Computed values

K3Sb(NO3)3F3 (Cmc21)
functional: r²SCAN
mean K Bader volume: 19.2 Å^3
mean Sb Bader volume: 19.9 Å^3
mean N Bader volume: 5.9 Å^3
mean O Bader volume: 15.6 Å^3
mean F Bader volume: 14.9 Å^3

CaY2Rh2 (P4/mbm, #127)
functional: r²SCAN
formation energy from the elements: -0.62 eV atom⁻¹

V3FePd12 (P4/mmm, #123)
functional: r2SCAN+SOC
MCA constant: 0.49 MJ/m³
magnetic anisotropy ΔE: 0.18 meV per magnetic atom
anisotropy field: 4.1 T
dimensionless magnetic hardness (κ): 2.61
theoretical maximum energy product: 18 kJ/m³
magnetic polarization J (spin only): 0.30 T

La8Ge3Se4S (R-3m)
functional: r2SCAN+rVV10
CIE 1976 lightness: 61
CIELAB a*: 2
CIELAB yellow-blue coordinate b*: -1
chroma C*: 2

barium hexaselenohypodiphosphate (P21/c, #14)
functional: r2SCAN and r2SCAN+rVV10
high-frequency dielectric constant: 5.68
ionic contribution to the dielectric constant: 3.70
refractive index: 2.38
birefringence: 0.108
below-bandgap Fresnel reflectance: 0.167
optical polarizability: 41.7 Å³ per formula unit

Sr2MnAlO6 (Fm-3m, #225)
functional: r2SCAN+U
frequency of the uppermost O NQR line: 1.08 MHz

TiNiAl2 (P4/mmm, #123)
functional: MS-PBEl
density of electronic states g(E) within roughly 0.2 eV on either side of the Fermi level: 0.467 states/eV per atom
average band velocity magnitude at E_F: 4.334 10⁵ m/s

Sr2MgAg3Zn4 (P-4m2, #115)
functional: r²SCAN
Ag 4d orbital occupancy per atom: 9.9
occupied Ag 4d band center relative to the Fermi level: -5.16 eV
Zn 3d orbital occupancy per atom: 10
occupied Zn 3d band center relative to the Fermi level: -7.47 eV

Cs2PuBr6 (Fm-3m)
functional: HSE
calculated energy band gap: 2.36 eV

yttrium fluoroselenide (Cmcm, #63), (150)-oriented surface
functional: r²SCAN
surface energy σ: 0.53 J/m²

NaFeF3 (Cmcm)
functional: r2SCAN+U
formation energy from the elements: -2.72 eV atom⁻¹

α-titanium sesquioxide, hafnium substituting for titanium (HfTi), 1 out of 16
functional: GGA-PBEsol
substitution energy: 0.09 eV

Nb3W2Mo2 (R-3m, #166)
functional: r²SCAN
real part of the dielectric function at 633 nm: -4.5
ε_2 at 633 nm: 26

interface between Tl(0001) and Ga2O3(100) (β-gallia structure)
functional: r2SCAN+rVV10
remark: this method failed a lab check: a work of adhesion's change between two substrates
work of separation: 0.540 J/m²
adhesion work (no more than twice the surface energy of the metal): 0.538 J/m²
equilibrium wetting angle θ_eq: 81.5 deg

C12H18Br6 (P-1, #2)
functional: r2SCAN+rVV10
energy above the hull (EAH): 74 meV per atom
cohesive energy of the solid: 4.11 eV atom⁻¹
density ρ: 2.51 g cm⁻³

Ag2HgSiS4 (I-42m, #121), antisite mercury on the silver sublattice (HgAg), in the growth limit that most favours this defect
functional: r2SCAN with HSE06 band edges
formation energy (charge +1, Fermi level at VBM): -0.62 eV
formation energy (charge 0, Fermi level at VBM): 0.89 eV
formation energy (charge -1, Fermi level at VBM): 2.57 eV